Formula	Space group	Theory	Remark	Result
SnGeTe	P4/nmm	PBEsol	-	unit-cell volume (6 atoms) 153.0 Å³
Mg2BeAsBr3	P-3m1	r2SCAN	-	unit-cell volume (Z = 2) 328.3 Å³
AlIn₃Au₂	P4̄m2	r2SCAN	-	unit cell volume (6 atoms) 133.1 Å³
TiNbF6	Fm-3m	r2SCAN	-	unit cell volume (32 atoms) 520.6 Å³
NbZr2CN2	Imm2	PET-OMAD-S (machine-learned potential)	-	volume of the conventional unit cell 139.2 Å³; number of atoms in the cell 12
Ni3Ga	I4/mmm	PET-MAD-S 1.6 (machine-learned potential)	-	unit cell volume (Z = 2) 88.31 Å³
Ti₂O₃	Immm	r2SCAN	-	unit cell volume (Z = 2) 105.3 Å³
CdDyCsSe₃	Cmcm	r2SCAN+rVV10	-	volume of the unit cell (24 atoms) 741.8 Å³
Ag3AuIn5Sn3	Cm	r2SCAN	-	unit cell volume 586.2 Å³; number of atoms in the cell 24; volume per atom 24.42 Å³
Ga₂CaSe₂Te₂	Cccm	rev-vdW-DF2	-	cell volume (28 atoms) 808.8 Å³
Pd2Au7	P-31m	LDA	-	unit cell volume (Z = 1) 146.3 Å³
Ir₄Ge₃	I4̄3d	r2SCAN	-	unit cell volume (Z = 4) 469.3 Å³
Ti₃Mg₂Bi₄PbO₁₅	P1	HSE06	-	conventional cell volume (Z = 1) 343.8 Å³
WNb	Cmmm	r2SCAN	-	volume of the conventional unit cell (12 atoms) 202.3 Å³
AlB2-type CrB₂	-	TM	-	volume of the unit cell (3 atoms) 22.77 Å³
Hg2SnS4	I-42m	r2SCAN+rVV10	-	cell volume V 362.2 Å³; number of formula units Z 2
AlGaCuZn	Cmme	PET-OMat-S (machine-learned potential)	doubtful: it relaxed to a cell whose proportions differ from the given one's by over 8%	cell volume V (Z = 4) 240.7 Å³; volume per atom 15.04 Å³
ZrMnYCaO₆	Cc	r2SCAN	-	unit cell volume 966.4 Å³; number of atoms in the cell 80
PdTaTi	P4/nmm	r2SCAN	-	conventional cell volume 97.92 Å³; number of atoms in the cell 6
chalcopyrite ZnSiP₂	-	PBE	-	conventional cell volume (Z = 4) 309.5 Å³
ZnHfO3	R3c	MACE-MPA-0+D3(BJ) (machine-learned potential)	-	unit cell volume (hexagonal axes) 351.3 Å³; number of atoms in the cell 30; volume per atom 11.71 Å³
Pb₂SSe	R3̄m	PBEsol	-	unit cell volume (hexagonal axes) 324.4 Å³; number of formula units Z 3
β-FeB	Pnma	AM05	-	cell volume (8 atoms) 61.36 Å³
NbMgNa₃O₅	C2/m	r2SCAN	-	cell volume 450.4 Å³; number of formula units Z 4
Zn₄PdPt	C2/m	PBEsol	-	unit cell volume 165.8 Å³; number of atoms in the cell 12
GaY₄As₅	Imm2	HISS+SOC	-	cell volume V (Z = 2) 625.9 Å³; volume per atom 31.29 Å³
TaV2C2	R-3m	MACE-MPA-0 (machine-learned potential)	-	cell volume V (hexagonal axes, Z = 3) 164.9 Å³; volume per atom 10.99 Å³
AlCrTiC	P6̄m2	MACE-MPA-0 (machine-learned potential)	-	unit cell volume 99.28 Å³; number of formula units Z 2
ScLaO₃	P3m1	revPBE	-	unit cell volume 73.00 Å³; number of atoms in the cell 5
TiSe₂	Pa3̄	LDA	-	unit cell volume 242.0 Å³; number of atoms in the cell 12; volume per atom 20.17 Å³
Mg₆SeTe₅	Cmmm	PBEsol	-	unit-cell volume (24 atoms) 597.3 Å³
InZnRh₂	P4/mmm	PBEsol	-	unit-cell volume 58.56 Å³; number of atoms in the cell 4; volume per atom 14.64 Å³